Simulation summary

| compound | symmetry | theory | remark | result |
|---|---|---|---|---|
| PbBi2S4 | Pnma | r2SCAN+rVV10 | - | unit cell volume 700.0 Å³; number of formula units Z 4 |
| BaGeS3 | P2_1/c, No. 14 | DFT (r2SCAN) | - | unit cell volume (Z = 8) 1108 Å³ |
| orthorhombic germanium(II) sulfide | Pnma, No. 62 | PET-OMATPES (a learned potential that was trained on r2SCAN), at its own relaxed structure and not DFT's | - | unit cell volume (8 atoms) 174.8 Å³ |
| Sb (elemental antimony) | Pm-3m, No. 221 | BLYP | - | unit cell volume (1 atom) 32.99 Å³ |
| Li2TaNbO6 | P4/m, No. 83 | PET-OMAD-S (machine-learned potential) | - | unit cell volume 112.7 Å³; number of atoms in the cell 10 |
| Rb2MnGe2O6 | C222_1, No. 20 | PBE+U | - | unit cell volume (Z = 4) 781.0 Å³; volume per atom 17.75 Å³ |
| HgAl2Se2 | R-3m, No. 166 | DFT (LDA) | doubtful: it relaxed to a cell whose proportions differ from the given one's by over 8% | unit cell volume (hexagonal axes, 15 atoms) 376.8 Å³ |
| danburite (CaSi2B2O8) | - | r2SCAN+D4 | - | unit cell volume 540.3 Å³; number of atoms in the cell 52 |